| compound | symmetry | system | theory | cleavage energy [J/m2] |
|---|---|---|---|---|
| C | R-3m | sheet, 4 layers | vdW-DF-C09 | 0.59 |
| 3R-WS2 | R3m | sheet, 5 layers | PET-MAD-S 1.6+D3(BJ) (machine-learned potential) | 0.54 |